Calculated properties

Calculations on Rb2S4TiV in Fddd, orthorhombic with r²SCAN+rVV10 yield an n-type DOS effective mass of 2.3 m_0, a conduction band effective density of states Nc at 300 K of 8.7e+19 cm⁻³, an E(next same-spin CB) − E(lowest CB) of 0.00 eV, a separation between Ec↑ and Ec↓ of 0.05 eV, a hole mass of 2.3 m_0 and a valence band DOS mass of 3.2 m_0. With r²SCAN+rVV10, we obtain for Rb2Se3Ti in Cmcm, orthorhombic an n-type DOS effective mass of 2.8 m_0, a conduction band effective density of states Nc at 300 K of 1.2e+20 cm⁻³, an energy separation to the next conduction band of 0.63 eV, a hole mass of 0.58 m_0, a valence band DOS mass of 1.8 m_0 and a 300 K effective density of valence-band states NV of 6.2e+19 cm⁻³. With r²SCAN+rVV10, we obtain for FrGdS4 in P4/nbm, tetragonal an n-type DOS effective mass of 2.5 m_0, a conduction band effective density of states Nc at 300 K of 1e+20 cm⁻³, an E(next same-spin CB) − E(lowest CB) of 0.24 eV, a hole mass of 0.58 m_0, a valence band DOS mass of 1.4 m_0 and a 300 K effective density of valence-band states NV of 4.3e+19 cm⁻³. With r²SCAN+rVV10, we obtain for C5H7N3S in P2_1/c, monoclinic an n-type DOS effective mass of 4.4 m_0, a conduction band effective density of states Nc at 300 K of 2.3e+20 cm⁻³, an energy separation to the next conduction band of 0.00 eV, a hole mass of 9.7 m_0, a valence band DOS mass of 12 m_0 and a 300 K effective density of valence-band states NV of 9.9e+20 cm⁻³. Calculations on Cl8Li2SrU in Cmmm, orthorhombic with r²SCAN+U yield an n-type DOS effective mass of 9.5 m_0, a conduction band effective density of states Nc at 300 K of 7.3e+20 cm⁻³, an E(next same-spin CB) − E(lowest CB) of 0.05 eV, a separation between Ec↑ and Ec↓ of 0.87 eV, a valence band DOS mass of 20 m_0 and a 300 K effective density of valence-band states NV of 2.2e+21 cm⁻³. With r2SCAN meta-GGA, we obtain for Ca6Si2O in P21/c an n-type DOS effective mass of 0.54 m_0, a conduction band effective density of states Nc at 300 K of 1e+19 cm⁻³, an energy separation to the next conduction band of 0.00 eV, a hole mass of 2.7 m_0, a valence band DOS mass of 3.0 m_0 and a 300 K effective density of valence-band states NV of 1.3e+20 cm⁻³. With r²SCAN+rVV10, we obtain for Na2NbS4Tl in Fmm2, orthorhombic an n-type DOS effective mass of 1.6 m_0, a conduction band effective density of states Nc at 300 K of 4.9e+19 cm⁻³, an energy separation to the next conduction band of 0.35 eV, a hole mass of 0.79 m_0, a valence band DOS mass of 4.0 m_0 and a 300 K effective density of valence-band states NV of 2e+20 cm⁻³. With r²SCAN+rVV10, we obtain for Rb6Br5F in C2/m an n-type DOS effective mass of 0.39 m_0, a conduction band effective density of states Nc at 300 K of 6.2e+18 cm⁻³, an energy separation to the next conduction band of 1.86 eV, a hole mass of 4.5 m_0, a valence band DOS mass of 6.6 m_0 and a 300 K effective density of valence-band states NV of 4.2e+20 cm⁻³. With r2SCAN meta-GGA, we obtain for Hf2LaLiN4 in Cmcm, orthorhombic an n-type DOS effective mass of 0.44 m_0, a conduction band effective density of states Nc at 300 K of 7.2e+18 cm⁻³, an energy separation to the next conduction band of 0.72 eV, a hole mass of 1.0 m_0, a valence band DOS mass of 1.7 m_0 and a 300 K effective density of valence-band states NV of 5.4e+19 cm⁻³. With r²SCAN+rVV10, we obtain for CF2Sc2 in R-3m, rhombohedral an n-type DOS effective mass of 2.4 m_0, a conduction band effective density of states Nc at 300 K of 9.5e+19 cm⁻³, an energy separation to the next conduction band of 2.58 eV, a hole mass of 2.1 m_0, a valence band DOS mass of 5.6 m_0 and a 300 K effective density of valence-band states NV of 3.3e+20 cm⁻³. Calculations on Ba2NaNi3O6 in C2/m, monoclinic with r²SCAN+U yield an n-type DOS effective mass of 11 m_0, a conduction band effective density of states Nc at 300 K of 9.5e+20 cm⁻³, an E(next same-spin CB) − E(lowest CB) of 0.00 eV, a separation between Ec↑ and Ec↓ of 0.78 eV, a hole mass of 12 m_0 and a valence band DOS mass of 9.1 m_0. Calculations on Ho3NTe3 in P2_1/c, monoclinic with r²SCAN+rVV10 yield an n-type DOS effective mass of 1.5 m_0, a conduction band effective density of states Nc at 300 K of 4.7e+19 cm⁻³, an energy separation to the next conduction band of 0.05 eV, a hole mass of 0.44 m_0, a valence band DOS mass of 0.51 m_0 and a 300 K effective density of valence-band states NV of 9.2e+18 cm⁻³. Calculations on CaLa2Te4 in P2/m, monoclinic with r²SCAN+rVV10 yield an n-type DOS effective mass of 0.62 m_0, a conduction band effective density of states Nc at 300 K of 1.2e+19 cm⁻³, an energy separation to the next conduction band of 0.08 eV, a hole mass of 1.1 m_0, a valence band DOS mass of 1.7 m_0 and a 300 K effective density of valence-band states NV of 5.5e+19 cm⁻³. Calculations on AlCu2GaS4 in I-4, tetragonal with r2SCAN meta-GGA yield an n-type DOS effective mass of 0.23 m_0, a conduction band effective density of states Nc at 300 K of 2.8e+18 cm⁻³, an energy separation to the next conduction band of 0.57 eV, a hole mass of 1.2 m_0, a valence band DOS mass of 1.2 m_0 and a 300 K effective density of valence-band states NV of 3.4e+19 cm⁻³. With r2SCAN meta-GGA, we obtain for strontium disulfide in I4/mcm, tetragonal an n-type DOS effective mass of 2.1 m_0, a conduction band effective density of states Nc at 300 K of 7.5e+19 cm⁻³, an energy separation to the next conduction band of 0.53 eV, a hole mass of 0.56 m_0, a valence band DOS mass of 0.71 m_0 and a 300 K effective density of valence-band states NV of 1.5e+19 cm⁻³. Calculations on CaCeCl8Li2 in P-1, triclinic with r²SCAN+rVV10 yield an n-type DOS effective mass of 38 m_0, a conduction band effective density of states Nc at 300 K of 5.8e+21 cm⁻³, an energy separation to the next conduction band of 0.13 eV, a hole mass of 7.4 m_0, a valence band DOS mass of 9.2 m_0 and a 300 K effective density of valence-band states NV of 7e+20 cm⁻³.